formula; space group; functional; remark; result
MoLi₃O₄; Pmmn; r2SCAN+U; -; "cell volume V (Z = 2) 163.5 Å³; volume per atom 10.22 Å³"
Cr₃K₂F₉; Amm2; r2SCAN+U; -; "cell volume V 404.3 Å³; number of atoms in the cell 28; volume per atom 14.44 Å³"
CoIr2In3; P-3m1; DFT-r2SCAN; doubtful; "cell volume V 99.11 Å³; number of formula units Z 1"
Al₂RaS₄; I422; DFT-r2SCAN; -; "cell volume V 378.1 Å³; number of formula units Z 2"
CuRh₂W; Pmmm; SOGGA11; -; "cell volume V 56.50 Å³; number of atoms in the cell 4; volume per atom 14.12 Å³"
LaPtGa2Al; Imm2; SevenNet-l3i5 (machine-learned potential); -; "cell volume V 203.8 Å³; number of formula units Z 2"
TiCu₂BaSe₄; Ama2; HSEsol; -; "cell volume V 769.9 Å³; number of atoms in the cell 32"
MoO₃ (molybdenum(VI) oxide); R3; r2SCAN+rVV10; -; cell volume V (hexagonal axes, 48 atoms) 820.8 Å³
SrS (strontium sulfide); R3m; DFT-r2SCAN; -; "cell volume V (hexagonal axes, 12 atoms) 333.6 Å³; volume per atom 27.80 Å³"
AlCu₂Ba; P6₃/mmc; DFT-PBEsol; -; "cell volume V 177.8 Å³; number of atoms in the cell 8"
MoB₂ (molybdenum diboride); P6₃/mmc; SevenNet-0 (machine-learned potential); -; cell volume V (Z = 4) 111.0 Å³
Bi₂Y₈TeS₅; Immm; DFT-PBEsol; -; "cell volume V 765.7 Å³; number of atoms in the cell 32"